According to DFT (r2SCAN), cubic Rb$_{2}$NaScF$_{6}$ in Fm$\bar{3}$m has a ρ of 3.72 g cm⁻³, a ΔE vs. competing phases of -43 meV per atom and an energy of cohesion of 4.78 eV per atom. At the DFT (r2SCAN) level, rhombohedral SrPd$_{2}$Ge in R$\bar{3}$m shows a ρ of 7.93 g cm⁻³, an energy of cohesion of 4.18 eV per atom and a D(E$_{F}$) of 0.22 per eV per atom. At the DFT (r2SCAN) level, orthorhombic NaMg$_{2}$Se$_{2}$Cl in Cmc2$_{1}$ shows a ρ of 2.76 g cm⁻³, a ΔE vs. competing phases of 46 meV per atom and an energy of cohesion of 3.44 eV per atom. At the r2SCAN+rVV10 level, orthorhombic Rb$_{3}$SiTe$_{4}$ in Cmcm shows a ρ of 3.90 g cm⁻³, an energy of cohesion of 2.93 eV per atom and a D(E$_{F}$) of 0.79 per eV per atom. At the r2SCAN+rVV10 level, tetragonal MoSb$_{4}$ in P4/mcc shows a ρ of 7.52 g cm⁻³, an energy of cohesion of 3.33 eV per atom and a D(E$_{F}$) of 0.37 per eV per atom. According to r2SCAN+U, orthorhombic Al$_{2}$VO$_{4}$(PO$_{4}$) in Amm2 has a ρ of 3.57 g cm⁻³ and a ΔE vs. competing phases of 62 meV per atom. According to DFT (r2SCAN), tetragonal LaRh$_{4}$In$_{4}$ in P4/nmm has a ρ of 9.54 g cm⁻³, an energy of cohesion of 4.52 eV per atom and a D(E$_{F}$) of 0.37 per eV per atom. At the DFT (r2SCAN) level, MgNb2Si2 in P4/mbm (no spin) shows a ρ of 5.52 g cm⁻³, an energy of cohesion of 5.25 eV per atom and a D(E$_{F}$) of 0.59 per eV per atom. At the DFT (r2SCAN) level, rhombohedral lithium orthoborate in R3m shows a ρ of 2.16 g cm⁻³ and an energy of cohesion of 5.17 eV per atom. At the DFT (r2SCAN) level, BaPbV2O6 in I4mm shows a ρ of 6.61 g cm⁻³, a ΔE vs. competing phases of 97 meV per atom and an energy of cohesion of 5.65 eV per atom. According to DFT (r2SCAN), monoclinic LiCo$_{5}$ in C2/m has a ρ of 7.66 g cm⁻³, a ΔE vs. competing phases of 63 meV per atom, an energy of cohesion of 4.14 eV per atom and a D(E$_{F}$) of 0.68 per eV per atom. At the DFT (r2SCAN) level, cubic Mg$_{7}$Ge$_{4}$ in P$\bar{4}$3m shows a ρ of 3.00 g cm⁻³, a ΔE vs. competing phases of 157 meV per atom, an energy of cohesion of 2.68 eV per atom and a D(E$_{F}$) of 0.57 per eV per atom. According to r2SCAN+rVV10, trigonal La$_{3}$P$_{2}$I in P$\bar{3}$m1 has a ρ of 5.59 g cm⁻³, a ΔE vs. competing phases of 10 meV per atom, an energy of cohesion of 5.27 eV per atom and a D(E$_{F}$) of 0.50 per eV per atom. According to r2SCAN+U, triclinic CdCoO$_{3}$ in P$\bar{1}$ has a ρ of 6.67 g cm⁻³ and a ΔE vs. competing phases of 84 meV per atom. At the DFT (r2SCAN) level, monoclinic AcPt$_{2}$Si$_{2}$ in C2/m shows a ρ of 11.49 g cm⁻³, a ΔE vs. competing phases of 65 meV per atom, an energy of cohesion of 5.89 eV per atom and a D(E$_{F}$) of 0.42 per eV per atom. At the DFT-PBEsol level, tetragonal RhZr$_{2}$N$_{2}$ in I4/mmm shows a ρ of 8.42 g cm⁻³ and a D(E$_{F}$) of 0.29 per eV per atom.